At the PBEsol level, LaRhH6 (R-3m) shows an elastic stiffness c13 of 39.75 GPa, an elastic stiffness c33 of 107.7 GPa, an elastic stiffness c44 of 43.70 GPa, a Poisson's ratio (Voigt–Reuss–Hill average) of 0.228, a longitudinal wave velocity of the polycrystalline aggregate of 4.808 km s⁻¹ and a transverse sound velocity v_t of the polycrystalline aggregate of 2.853 km s⁻¹.

According to PBEsol, Al3As2Sb (I-4m2) has an elastic stiffness c13 of 48.95 GPa, an elastic stiffness c33 of 95.62 GPa, an elastic stiffness c44 of 44.81 GPa, a Poisson's ratio (Voigt–Reuss–Hill average) of 0.271, a calculated Vickers hardness (empirical relation) of 5.321 GPa and a longitudinal wave velocity of the polycrystalline aggregate of 5.343 km s⁻¹.

At the r2SCAN level, BAl4As4Sb (I-4m2) shows an elastic stiffness c13 of 54.68 GPa, an elastic stiffness c33 of 134.2 GPa, an elastic stiffness c44 of 55.03 GPa, a Poisson's ratio (Voigt–Reuss–Hill average) of 0.251, a calculated Vickers hardness (empirical relation) of 6.939 GPa and a longitudinal wave velocity of the polycrystalline aggregate of 5.847 km s⁻¹.

According to r2SCAN, CoNi5In2 (I4/mmm) has an elastic stiffness c13 of 167.3 GPa, an elastic stiffness c33 of 197.7 GPa, an elastic stiffness c44 of 106.5 GPa, a highest spin moment of any atom of 1.863 Bohr magnetons, a Poisson's ratio (Voigt–Reuss–Hill average) of 0.364 and a longitudinal wave velocity of the polycrystalline aggregate of 4.741 km s⁻¹.

At the PBEsol level, ZrLiSi (P-6m2) shows an elastic stiffness c13 of 73.68 GPa, an elastic stiffness c33 of 165.7 GPa, an elastic stiffness c44 of 89.66 GPa, a directionally averaged bare plasma frequency of 3.008 eV, an in-plane Drude plasma frequency of 2.471 eV and an unscreened plasma frequency along c of 3.864 eV.

According to rVV10, ZrMoS2Te2 (P-6m2) has an elastic stiffness c13 of 17.76 GPa, an elastic stiffness c33 of 43.99 GPa, an elastic stiffness c44 of 7.65 GPa, a highest spin moment of any atom of 0.063 Bohr magnetons and a Poisson's ratio (Voigt–Reuss–Hill average) of 0.309.

At the PBEsol level, Zr2AgGa (P4/mmm) shows an elastic stiffness c13 of 100.7 GPa, an elastic stiffness c33 of 175.0 GPa, an elastic stiffness c44 of 79.80 GPa, a directionally averaged bare plasma frequency of 4.972 eV, an in-plane Drude plasma frequency of 5.551 eV and a product of resistivity and electron mean free path, averaged over directions of 9.581 10⁻¹⁶ Ω m².

According to HSE06, BeZn4SSe4 (R3m) has an elastic stiffness c13 of 38.23 GPa, an elastic stiffness c33 of 132.9 GPa, an elastic stiffness c44 of 29.11 GPa, a Poisson's ratio (Voigt–Reuss–Hill average) of 0.289, a longitudinal wave velocity of the polycrystalline aggregate of 4.807 km s⁻¹ and a transverse sound velocity v_t of the polycrystalline aggregate of 2.617 km s⁻¹.